{"compound": "trigonal Ti2O (01-11)/tetragonal MgAs4 (103) contact", "method": "r2SCAN+rVV10 with HSE06 band edges", "remark": "this method failed a lab check: a barrier's change between two metals on one substrate", "electron barrier [eV]": 0.444, "hole barrier [eV]": 0.959}
{"compound": "I4/mmm Mn2Au(001) on R-3m AgInO2(01-12)", "method": "r2SCAN+rVV10 with HSE06 band edges", "remark": "this method failed a lab check: a barrier's change between two metals on one substrate", "electron barrier [eV]": -0.06, "hole barrier [eV]": 1.67}